Q: What does r2SCAN+U+rVV10 give for PbFeBrCl$_4$ [P-1, No. 2]?
A: The cell volume (14 atoms) is 416.6 Å³ and the volume per atom is 29.76 Å³.

Q: What does optB88-vdW give for CSe$_2$ [Pa-3, No. 205]?
A: The cell volume is 356.0 Å³, the number of formula units Z is 4 and the volume per atom is 29.67 Å³.

Task: estimate the DFT-r2SCAN result for Pd5Pb [C2/m].
Answer: cell volume 390.5 Å³ and number of formula units Z 4

Task: estimate the PET-MAD-S 1.6 (machine-learned potential) result for YMoN$_3$ [P2$_1$/m, No. 11].
Answer: cell volume 155.1 Å³ and number of atoms in the cell 10

Q: What does r2SCAN+rVV10 give for CsCrBr3 [P63/mmc]?
A: The cell volume is 602.2 Å³, the number of atoms in the cell is 20 and the volume per atom is 30.11 Å³.

Task: estimate the DFT (LDA) result for RuCu$_3$Al$_3$ [R3m, No. 160].
Answer: cell volume (hexagonal axes, Z = 3) 270.3 Å³

Task: estimate the revPBE result for ZrIr [Pm-3m, No. 221].
Answer: cell volume 36.56 Å³, number of formula units Z 1 and volume per atom 18.28 Å³

Q: What does DFT-r2SCAN give for Li2BC11 [Pmm2]?
A: The cell volume (Z = 1) is 122.6 Å³.

Q: What does DFT-r2SCAN give for Co$_5$Ga$_4$Ge [P4/mmm, No. 123]?
A: The cell volume is 117.2 Å³, the number of formula units Z is 1 and the volume per atom is 11.72 Å³.

Task: estimate the DFT-r2SCAN result for NaCrSe2 [R-3m].
Answer: cell volume (hexagonal axes) 248.6 Å³, number of atoms in the cell 12 and volume per atom 20.72 Å³

Q: What does PET-OMat-S (machine-learned potential) give for kesterite ZnCu$_2$GeSe$_4$?
A: The cell volume is 360.7 Å³, the number of atoms in the cell is 16 and the volume per atom is 22.54 Å³.

Q: What does PET-OMat-S (machine-learned potential) give for ZnGaAl [R-3m]?
A: The cell volume (hexagonal axes) is 332.4 Å³ and the number of atoms in the cell is 18.

Q: What does DFT-r2SCAN give for Li$_4$O [Pmmn, No. 59]?
A: The cell volume is 1090 Å³ and the number of formula units Z is 16.

Task: estimate the DFT-r2SCAN result for In2B3AsSb4 [R3m].
Answer: cell volume (hexagonal axes) 693.2 Å³ and number of formula units Z 3

Task: estimate the DFT-PBEsol result for C40 TiSi2 [P6222].
Answer: cell volume (Z = 3) 124.3 Å³

Task: estimate the PET-OMat-S (machine-learned potential) result for NiSn$_3$ [P6$_3$/m, No. 176].
Answer: cell volume (8 atoms) 182.5 Å³

Task: estimate the r2SCAN+rVV10 result for NbAs [I4$_1$md, No. 109].
Answer: cell volume (8 atoms) 139.6 Å³ and volume per atom 17.45 Å³

Task: estimate the DFT-r2SCAN result for HoCu4Au [F-43m].
Answer: cell volume (Z = 4) 348.2 Å³ and volume per atom 14.51 Å³

Task: estimate the DFT-r2SCAN result for KCa$_2$BiO$_5$ [Immm, No. 71].
Answer: cell volume 277.9 Å³, number of atoms in the cell 18 and volume per atom 15.44 Å³

Task: estimate the DFT-r2SCAN result for TlBiS$_2$ [R-3m, No. 166].
Answer: cell volume (hexagonal axes, Z = 3) 327.5 Å³

Q: What does DFT-HSE06 give for Na2SrZnBi2 [R-3m, #166]?
A: The cell volume (hexagonal axes) is 638.8 Å³ and the number of formula units Z is 3.

Task: estimate the r2SCAN+rVV10 result for NiSnF$_8$ [C2/m, No. 12].
Answer: cell volume (20 atoms) 236.8 Å³

Task: estimate the DFT-PBEsol result for Ti3Sn [Pm-3m].
Answer: cell volume (4 atoms) 69.41 Å³ and volume per atom 17.35 Å³

Q: What does DFT-PBE give for Ti4Pt3RuSi8 [Pm]?
A: The cell volume is 250.7 Å³, the number of atoms in the cell is 16 and the volume per atom is 15.67 Å³.

Task: estimate the MACE-MPA-0+D3(BJ) (machine-learned potential) result for C$_{12}$H$_{24}$MnN$_6$O$_2$S$_4$ [P2$_1$/c, No. 14].
Answer: cell volume (Z = 2) 1146 Å³

Q: What does DFT-r2SCAN give for La$_2$Al$_2$Se [R-3m, No. 166]?
A: The cell volume (hexagonal axes, 15 atoms) is 404.8 Å³.

Task: estimate the PET-OMAD-S (machine-learned potential) result for MgCdZn2O4 [Amm2].
Answer: cell volume (16 atoms) 214.6 Å³

Task: estimate the DFT-r2SCAN result for C15 NbCo$_2$ [Fd-3m, No. 227].
Answer: cell volume (Z = 8) 297.3 Å³

Task: estimate the DFT-r2SCAN result for ZrSnO4 [I41/a].
Answer: cell volume (Z = 4) 275.1 Å³ and volume per atom 11.46 Å³

Q: What does PBE+D3 give for wurtzite AlN [P63mc]?
A: The cell volume (4 atoms) is 41.65 Å³ and the volume per atom is 10.41 Å³.

Q: What does PET-MAD-S 1.6 (machine-learned potential) give for W3MoC4 [Amm2]?
A: The cell volume is 168.0 Å³, the number of atoms in the cell is 16 and the volume per atom is 10.50 Å³.

Q: What does DFT-r2SCAN give for Ba$_2$Au$_4$ZnSn$_3$ [P-4m2, No. 115]?
A: The cell volume (10 atoms) is 254.1 Å³.